DFT results

Calculations on Au5Pd2Ca in Pbam with r²SCAN yield a size of the Pd NMR quadrupolar coupling CQ of 45.2 MHz and a highest Pd NQR frequency of 13.2 MHz. Calculations on ytterbium borate (YbBO3) in R-3c with r²SCAN yield a size of the O NMR quadrupolar coupling CQ of 3.30 MHz and a highest O NQR frequency of 0.876 MHz. Calculations on MgLaBaSbO6 in F-43m with r²SCAN yield a size of the O NMR quadrupolar coupling CQ of 3.76 MHz and a highest O NQR frequency of 1.01 MHz. Calculations on Co2FeW in P4/mmm with r²SCAN yield a size of the Co NMR quadrupolar coupling CQ of 6.34 MHz and a highest Co NQR frequency of 1.33 MHz. Calculations on LaNiN in P42/mmc with r²SCAN yield a size of the Ni NMR quadrupolar coupling CQ of 19.4 MHz, a highest Ni NQR frequency of 9.83 MHz, an EFG tensor eigenvalue Vzz for N of -1.85 ×10²¹ V/m², an electric field gradient asymmetry η at the nitrogen nucleus of 0.65, a size of the N NMR quadrupolar coupling CQ of 0.917 MHz and a highest N NQR frequency of 0.837 MHz. With r²SCAN, we obtain for TiMgSc2O in P4/mmm a size of the Mg NMR quadrupolar coupling CQ of 0.654 MHz, a highest Mg NQR frequency of 0.196 MHz, an EFG tensor eigenvalue Vzz for Ti of -2.72 ×10²¹ V/m², an electric field gradient asymmetry η at the titanium nucleus of 0.00, a size of the Ti NMR quadrupolar coupling CQ of 16.3 MHz and a highest Ti NQR frequency of 3.48 MHz. With r²SCAN, we obtain for FeGeAsO in Pmc2_1 a size of the O NMR quadrupolar coupling CQ of 3.68 MHz and a highest O NQR frequency of 1.10 MHz. Calculations on V3InSb5 in P6/mmm with r2SCAN+rVV10 yield a size of the In NMR quadrupolar coupling CQ of 66.7 MHz and a highest In NQR frequency of 10.9 MHz. With r²SCAN, we obtain for NiCoFeTi in Pmmm a size of the Ni NMR quadrupolar coupling CQ of 8.88 MHz and a highest Ni NQR frequency of 4.44 MHz. With r²SCAN, we obtain for ZrHf2N4 in Cmcm a size of the Zr NMR quadrupolar coupling CQ of 66.9 MHz and a highest Zr NQR frequency of 18.4 MHz. Calculations on CuGe2SiP4 in I-42m with r²SCAN yield a size of the Ge NMR quadrupolar coupling CQ of 3.80 MHz, a highest Ge NQR frequency of 0.634 MHz, an EFG tensor eigenvalue Vzz for Si of 0.36 ×10²¹ V/m², an electric field gradient asymmetry η at the silicon nucleus of 0.00, an EFG tensor eigenvalue Vzz for P of -6.53 ×10²¹ V/m² and an electric field gradient asymmetry η at the phosphorus nucleus of 0.24. With r²SCAN, we obtain for SnZr3CN in P-3m1 a size of the N NMR quadrupolar coupling CQ of 0.268 MHz and a highest N NQR frequency of 0.201 MHz. Calculations on Cr2VI6 in C2/m with r2SCAN+U+rVV10 yield a size of the V NMR quadrupolar coupling CQ of 3.33 MHz and a highest V NQR frequency of 0.713 MHz. With r²SCAN, we obtain for Ni6Zr3Si2 in Im-3m a size of the Ni NMR quadrupolar coupling CQ of 5.22 MHz, a highest Ni NQR frequency of 2.82 MHz, an EFG tensor eigenvalue Vzz for Si of 1.87 ×10²¹ V/m² and an electric field gradient asymmetry η at the silicon nucleus of 0.00. With r²SCAN, we obtain for Ga3Au4Ca2Sb in P-4m2 a size of the Sb NMR quadrupolar coupling CQ of 105 MHz and a highest Sb NQR frequency of 31.6 MHz. With r²SCAN, we obtain for CrAlP in I4mm a size of the Al NMR quadrupolar coupling CQ of 7.74 MHz, a highest Al NQR frequency of 2.32 MHz, an EFG tensor eigenvalue Vzz for P of 3.61 ×10²¹ V/m² and an electric field gradient asymmetry η at the phosphorus nucleus of 0.00. With r²SCAN, we obtain for In2HfSc in P4/mmm a size of the Hf NMR quadrupolar coupling CQ of 1227 MHz, a highest Hf NQR frequency of 263 MHz, an EFG tensor eigenvalue Vzz for In of -14.0 ×10²¹ V/m², an electric field gradient asymmetry η at the indium nucleus of 0.00, a size of the In NMR quadrupolar coupling CQ of 261 MHz and a highest In NQR frequency of 43.5 MHz. With r2SCAN+rVV10, we obtain for VNb3S8 in R-3m a size of the V NMR quadrupolar coupling CQ of 2.93 MHz and a highest V NQR frequency of 0.610 MHz. With r²SCAN, we obtain for SrHf4As6O24 in R-3 a size of the As NMR quadrupolar coupling CQ of 15.3 MHz and a highest As NQR frequency of 8.37 MHz. With r²SCAN, we obtain for CuCeLaS4 in P2_1/m a size of the Cu NMR quadrupolar coupling CQ of 21.2 MHz and a highest Cu NQR frequency of 11.8 MHz. Calculations on TcLaSiN in P4/nmm with r²SCAN yield a size of the N NMR quadrupolar coupling CQ of 0.087 MHz and a highest N NQR frequency of 0.065 MHz. Calculations on AlPt3KO8 in Cm with r²SCAN yield a size of the Al NMR quadrupolar coupling CQ of 3.93 MHz and a highest Al NQR frequency of 1.10 MHz. With r²SCAN, we obtain for CaCuZn in Imm2 a size of the Zn NMR quadrupolar coupling CQ of 5.21 MHz and a highest Zn NQR frequency of 1.54 MHz. With r²SCAN, we obtain for CaNaHCl2 in P4/nmm a size of the Ca NMR quadrupolar coupling CQ of 1.46 MHz, a highest Ca NQR frequency of 0.312 MHz, an EFG tensor eigenvalue Vzz for H of 0.012 ×10²¹ V/m², an electric field gradient asymmetry η at the hydrogen nucleus of 0.00, a size of the H NMR quadrupolar coupling CQ of 0.0008 MHz and a highest H NQR frequency of 0.0006 MHz. With r²SCAN, we obtain for TaNb2Ge6 in C222 a size of the Nb NMR quadrupolar coupling CQ of 12.9 MHz and a highest Nb NQR frequency of 2.14 MHz. With r²SCAN, we obtain for Pt2Ca2Ge in C2/c a size of the Ge NMR quadrupolar coupling CQ of 16.0 MHz and a highest Ge NQR frequency of 2.67 MHz. Calculations on Sn2P2S6 in R-3 with r2SCAN+rVV10 yield a size of the S NMR quadrupolar coupling CQ of 27.7 MHz and a highest S NQR frequency of 13.9 MHz. Calculations on ZnFe3V2 in P4/mmm with r²SCAN yield a size of the Zn NMR quadrupolar coupling CQ of 4.92 MHz and a highest Zn NQR frequency of 1.47 MHz. Calculations on Cs2EuBr2Cl2 in I4/mmm with r2SCAN+rVV10 yield a size of the Eu NMR quadrupolar coupling CQ of 60.6 MHz, a highest Eu NQR frequency of 18.2 MHz, an EFG tensor eigenvalue Vzz for Br of 1.55 ×10²¹ V/m², an electric field gradient asymmetry η at the bromine nucleus of 0.00, a size of the Br NMR quadrupolar coupling CQ of 11.6 MHz and a highest Br NQR frequency of 5.80 MHz. With r2SCAN+rVV10, we obtain for ZnRb2Te2 in Ibam a size of the Zn NMR quadrupolar coupling CQ of 1.99 MHz, a highest Zn NQR frequency of 0.554 MHz, an EFG tensor eigenvalue Vzz for Te of -21.9 ×10²¹ V/m² and an electric field gradient asymmetry η at the tellurium nucleus of 0.18. Calculations on Ba2SrNb5O15 in P4/mbm with r²SCAN yield a size of the Sr NMR quadrupolar coupling CQ of 1.32 MHz and a highest Sr NQR frequency of 0.221 MHz. With r2SCAN+rVV10, we obtain for BaB2Se4 in Cccm a size of the B NMR quadrupolar coupling CQ of 0.111 MHz and a highest B NQR frequency of 0.056 MHz.